Simulation summary

Formula, Symmetry, Theory, Remark, Result
sodium fluoride NaF5, I41/amd, MACE-MPA-0 (machine-learned potential), doubtful: it relaxed to a cell whose proportions differ from the given one's by over 8%, conventional cell volume (Z = 4) 355.3 Å³
BaCdOS, P63mc, HSE06, -, conventional cell volume (8 atoms) 191.2 Å³; volume per atom 23.90 Å³
pyrite iron disulphide, -, r2SCAN+rVV10, -, conventional cell volume (12 atoms) 156.2 Å³; volume per atom 13.02 Å³
Pd-Cu-In compound PdCuIn4, P4/mmm, PET-OMat-S (machine-learned potential), -, conventional cell volume (Z = 1) 133.2 Å³
ordered Ta0.5Nb0.5W, F-43m, PET-OMAD-S (machine-learned potential), -, conventional cell volume (16 atoms) 264.1 Å³
ClIn5Se5, P21/m, r2SCAN+rVV10, -, conventional cell volume 579.7 Å³; number of atoms in the cell 22
Mg-Au-In compound Mg3Au2In, Pmc21, PBEsol, -, conventional cell volume 232.2 Å³; number of atoms in the cell 12; volume per atom 19.35 Å³
Mo-Pt compound Mo2Pt, Cmcm, r2SCAN, -, conventional cell volume (Z = 4) 186.2 Å³
Ta-Co-Ni compound TaCoNi2, Pmmn, SevenNet-l3i5 (machine-learned potential), -, conventional cell volume 97.50 Å³; number of formula units Z 2
Os-In compound OsIn3, P42/mnm, HSE06, -, conventional cell volume (16 atoms) 361.5 Å³
InAu2Bi, P-1, PET-OMat-S (machine-learned potential), -, conventional cell volume (Z = 2) 198.3 Å³
scandium beryllium boride ScBeB, P63/mmc, r2SCAN+rVV10, -, conventional cell volume (Z = 2) 69.42 Å³